DFT results

crystal & space group & theory & permittivity at 633 nm (ε1) & permittivity at 633 nm (ε2) \\
\hline
orthorhombic lanthanum trialuminide (LaAl$_3$) & Cmcm & DFT (r2SCAN) & -1.5 & 28 \\
monoclinic Ca$_3$AgAl$_3$ & C2/m & DFT (r2SCAN) & -7.7 & 14 \\
tetragonal Ca$_2$Pt$_4$P$_3$ & I$\bar{4}$m2 & DFT (r2SCAN) & 1.7 & 14 \\
trigonal Sc$_7$Zr$_2$ & P$\bar{3}$1m & DFT (r2SCAN) & -1.8 & 16 \\